First-principles data

Crystal & Symmetry & Functional & Result & observed \\
\hline
PbZrO3 & Imma & r2SCAN shifted to the HSE06 gap & real part of the refractive index for E ∥ a at 589 nm 2.44; n (E ∥ b, λ = 589 nm) 2.48; refractive index at 589 nm for light polarized along c 2.47 & PbZrO3 (Pbam): refractive index 2.16 (at 589 nm, least principal value), refractive index 2.2 (at 589 nm, greatest principal value) \\
Cr$_2$O$_7$P$_2$ & C2/m & r2SCAN+U shifted to the HSE06 gap & refractive index at 589 nm for light polarized at 30° to a 1.68; RI at 589 nm (48° from the c axis) 1.71; n (E ∥ b, λ = 589 nm) 1.73 & - \\
Cd$_2$O$_6$Rb$_2$Te & C2/m & r2SCAN shifted to the HSE06 gap & n(589 nm, E ⊥ ab) 1.79; real part of the refractive index for E ∥ a at 589 nm 1.86; n (E ∥ b, λ = 589 nm) 1.86 & - \\
Br$_5$Pb$_2$Rb & I4/mcm & r2SCAN+rVV10 shifted to the HSE06 gap & RI at 589 nm (polarization ⊥ c) 2.31; refractive index at 589 nm for light polarized along c 2.22 & - \\
GdO$_8$PrV$_2$ & I-4m2 & r2SCAN shifted to the HSE06 gap & RI at 589 nm (polarization ⊥ c) 2.01; refractive index at 589 nm for light polarized along c 2.19 & - \\
As$_2$BaMnO$_8$ & C2/m & r2SCAN+U shifted to the HSE06 gap & refractive index at 589 nm for light polarized at 25° to a 1.96; n (E ∥ b, λ = 589 nm) 1.98; RI at 589 nm (20° from the c axis) 2.01 & - \\
BrH$_2$U & R-3m & r2SCAN+rVV10 shifted to the HSE06 gap & RI at 589 nm (polarization ⊥ c) 1.71; refractive index at 589 nm for light polarized along c 2.90 & - \\
ErAl3C3 & P63/mmc & r2SCAN shifted to the HSE06 gap & RI at 589 nm (polarization ⊥ c) 3.50; refractive index at 589 nm for light polarized along c 3.88 & - \\
BiCsNa & P-1 & r2SCAN shifted to the HSE06 gap + SOC & refractive index at 589 nm for light polarized at 48° to a 2.13; refractive index for 589 nm light polarised at an angle of 18° to the b-axis 2.88; RI at 589 nm (30° from the c axis) 2.90 & - \\
Tb(HSeO$_3$)(SeO$_3$)·2H$_2$O & P2$_1$2$_1$2$_1$ & r2SCAN+rVV10 shifted to the HSE06 gap & real part of the refractive index for E ∥ a at 589 nm 1.78; n (E ∥ b, λ = 589 nm) 1.76; refractive index at 589 nm for light polarized along c 1.74 & - \\
AsCsSr & Pnma & r2SCAN+rVV10 shifted to the HSE06 gap & real part of the refractive index for E ∥ a at 589 nm 2.87; n (E ∥ b, λ = 589 nm) 2.83; refractive index at 589 nm for light polarized along c 2.83 & - \\
H$_{12}$MoN$_4$O$_4$Pd & I4$_1$/amd & r2SCAN+rVV10 shifted to the HSE06 gap & RI at 589 nm (polarization ⊥ c) 1.78; refractive index at 589 nm for light polarized along c 1.72 & - \\